Computed values

With r2SCAN, we obtain for Al2Pd6Ge [P42/mnm] a Ge 4p orbital occupancy per atom of 2.6 and a mean energy of the filled germanium 4p states measured from the Fermi level of -5.08 eV.
With HSE06 + spin-orbit coupling, we obtain for n-type carriers in WTe2 [R3m] a thermopower S with 1e+18 carriers/cm³ at room temperature of -502 μV K⁻¹, a thermopower S with 1e+19 carriers/cm³ at room temperature of -310 μV K⁻¹, a thermopower S with 1e+20 carriers/cm³ at room temperature of -158 μV K⁻¹ and a thermopower S with 1e+21 carriers/cm³ at room temperature of -51 μV K⁻¹.
With r2SCAN+rVV10 with HSE06 band edges, we obtain for an In antisite on the Sr site (InSr) in In2SrS4 [Fddd] (frac. coords [0.12, 0.37, 0.12], Wyckoff symbol 16f) a 0–0 transition energy for electron capture starting from charge state +1 of 1.75 eV, a Franck–Condon relaxation energy on electron trapping by the +1 charge state of 0.50 eV, a mean energy of the phonons coupled to electron capture by a center of charge +1 of 26 meV, a Huang–Rhys factor S (lower bound, electron capture, q = +1) of 19.5, a classical electron capture barrier for charge state +1 of 0.77 eV and a luminescence band maximum for radiative capture of an electron by the defect with charge +1 of 1.25 eV.
Calculations on CaMnRhAs2 [I-4m2] with r2SCAN + spin-orbit coupling yield a magnetic anisotropy energy density of 0.44 MJ/m³ and a magnetocrystalline energy of 0.26 meV per magnetic atom.